Computed values

Within DFT (r2SCAN), a (0001)-oriented Ag2 Al7 Ca1 Sr2 surface (R-3m) (terminated by half a layer of Al over Sr) is found to have a work function of 2.5 eV.
a (100)-oriented Bi1 Cu1 O3 surface (Pnma) (9.9 Å thick) was studied in HISS, where its work function equals 5.8 eV.
Within DFT (r2SCAN), the (10-10) surface of Hf2Mn3Si (P63/mmc) is found to have a work function of 4.2 eV.
a (010)-oriented orthorhombic MnNiGe surface (Pnma) (7.3 Å thick) was studied in DFT (r2SCAN), where its work function equals 4.7 eV.
Within DFT (r2SCAN), a (10-11)-oriented C1 Ti2 Tl1 surface (P63/mmc) (terminated by Tl over Ti and C) is found to have a work function of 4.0 eV.
a (031)-oriented Ga5 Ir2 Sc5 surface (Immm) was studied in DFT (r2SCAN), where its work function equals 4.0 eV.
The (011) surface of Sr2Ti2O5 (Imma) (ending in Ti over O, Sr, TiO2, O, Sr and TiO2) was studied in DFT (r2SCAN), where its work function equals 2.9 eV.
a (111)-oriented Ge2 Ni1 surface (Cmce) (spin polarization neglected) was studied in DFT (r2SCAN), where its work function equals 4.8 eV.
a (011)-oriented B4 Mn2 Mo1 surface (Immm) (terminated by Mn over B) was studied in DFT (r2SCAN), where its work function equals 4.1 eV.
The (100) surface of TiMnSi2 (Pbam) (ending in Ti3Si2 over 2 Si) was studied in DFT (r2SCAN), where its work function equals 4.0 eV.
Within DFT (r2SCAN), a (10-11)-oriented Mg2 Rh3 Sb2 surface (R3m) (terminated by Sb over Rh, Mg, Rh, Sb and Rh) is found to have a work function of 4.5 eV.
a (001)-oriented Al3 Co2 Mn1 surface (P4/mmm) (terminated by Mn over Al) was studied in DFT (r2SCAN), where its work function equals 3.7 eV.
a (010)-oriented Fe2 Mn1 Ni3 surface (Amm2) (6.9 Å thick) was studied in BEEF-vdW, where its work function equals 4.6 eV.
Within r2SCAN+rVV10, a (201)-oriented C3 Cr2 Hf2 surface (C2/m) is found to have a work function of 4.1 eV.
a (021)-oriented B6 Sc1 Ta4 surface (Cmmm) (terminated by Ta over Sc) was studied in DFT (r2SCAN), where its work function equals 3.6 eV.
Within DFT (r2SCAN), a (150)-oriented Au1 N1 Nb1 Ta1 surface (Cmcm) is found to have a work function of 3.9 eV.